DFT results

| compound | space group | theory | conventional cell volume [Å³] | number of formula units Z | volume per atom [Å³] |
|---|---|---|---|---|---|
| triclinic Al1 In1 Li2 S1 Se3 | P1, triclinic | r²SCAN | 190.0 | 1 | 23.75 |